Simulation summary

When SnC3Si12 (Fmm2) is calculated with DFT (r2SCAN), the mean nearest-neighbour (NN) distance of tin for a coordination number of 4 is 2.467 Å.